Calculated properties

When TlTiSbO4 in P2_1/m, #11 is calculated with r2SCAN+rVV10, the volume of the conventional unit cell (14 atoms) is 245.0 Å³.
We ran LDA on Pb2SnS3 in Immm, #71 and found that its volume of the conventional unit cell (12 atoms) is 288.6 Å³.
We ran r2SCAN+rVV10 on FeGeSi30 in P1, #1 and found that its volume of the conventional unit cell is 638.1 Å³ and its number of formula units Z is 1.
When Cs4SSe in R-3m, #166 is calculated with PET-OMAD-S (machine-learned potential), the volume of the conventional unit cell (hexagonal axes) is 808.2 Å³ and the number of formula units Z is 3.